Calculated properties

Tb5O4(SeO3)2Cl3 in C2/m was studied in r2SCAN, where its first moment of the normalized terbium partial phonon density of states equals 136 cm-1, its first moment of the normalized selenium partial phonon density of states equals 265 cm-1, its first moment of the normalized chlorine partial phonon density of states equals 148 cm-1 and its first moment of the normalized oxygen partial phonon density of states equals 430 cm-1. Within r²SCAN+U, orthorhombic Na<sub>9</sub>Cu<sub>7</sub>O<sub>8</sub> in Amm2, orthorhombic is found to have a magnetic moment per atom of 0.00 μB/atom.